TaNbSi [Fmmm, #69] | HSE06 | near-Fermi-level density of states (DOS, window half-width ≈ 0.4 eV): 0.463 states/eV per atom
Rh$_4$GaGe$_3$ [R3, #146] | r2SCAN | ΔE$_f$: -0.54 eV atom⁻¹
LaRhPdSi$_2$ [I$\bar{4}$m2, #119] | r2SCAN | nearest-neighbour bond length d(Pd–Si): 2.46 Å | nearest-neighbour bond length d(Rh–Si): 2.46 Å | nearest-neighbour bond length d(La–Si): 3.22 Å
Al$_2$SeS [P$\bar{3}$m1, #164] | r2SCAN+D3(BJ) | calculated band gap: 1.57 eV
Ca$_2$Ni$_4$SnAs$_3$ [P$\bar{4}$m2, #115], 119Sn Mössbauer effect | r2SCAN | δ$_{IS}$ (Sn, rel. to CaSnO$_3$ or SnO$_2$): 1.88 mm/s | ΔE$_Q$(Sn): 1.76 mm/s | electric field gradient V$_{zz}$ at Sn: -21.2 ×10²¹ V/m² | quadrupole asymmetry parameter for tin: 0.00
Y$_3$Co$_4$Ga$_2$ [C2/m, #12] | r2SCAN | electric field gradient V$_{zz}$ at Ga: 9.56 ×10²¹ V/m² | quadrupole asymmetry parameter for gallium: 0.21 | magnitude of the Ga quadrupole coupling constant: 39.5 MHz | highest-frequency Ga NQR line: 19.9 MHz
Cs$_2$AgCaBr$_5$ [Cmc2$_1$, #36] | r2SCAN + spin-orbit coupling | spin splitting of the valence band: 0.00 meV | spin-splitting coefficient α$_{VB}$: 0.07 eV Å | SOC-induced conduction-band spin splitting: 0.00 meV
Ta$_2$Nb$_4$As$_3$P$_3$ [Cm, #8], Nb-site vanadium (site 1 of 4), 1 in 12 | PET-OMat-S (machine-learned potential) | energy of substitution: 0.56 eV
SrAuGe$_3$ [I4mm, #107] | r2SCAN | N(E$_F$): 0.25 per eV per atom
LaNb$_3$O$_9$ [C2/m, #12] | HSE06 | calculated fundamental gap including spin–orbit effects: 3.24 eV [lab value: LaNb3O9 (perovskite): band gap = 3.22 eV]
C32H34N4O2 [P-1] | r2SCAN+rVV10 | convex hull distance ΔE$_{hull}$: 281 meV per atom | atomization energy per atom: 4.85 eV atom⁻¹ | density: 1.28 g/cc
Co$_2$AlB$_2$ [P4/mbm, #127] | r2SCAN | net spin moment: 0.00 μ_B/atom